Simulation summary

* Sr$_4$PbSe$_5$ (I4/m): LDA volume of the unit cell (20 atoms) 572.3 Å³, volume per atom 28.61 Å³
* Tc(NH$_3$)$_2$O(OH)$_2$ (C2): r2SCAN+rVV10 cell volume 219.0 Å³, number of formula units Z 2